Calculated properties

crystal & space group & method & unit-cell volume (Z = 2) [Å³] \\
\hline
SrSe2 & Pnnm & SCAN+rVV10 & 197.2 \\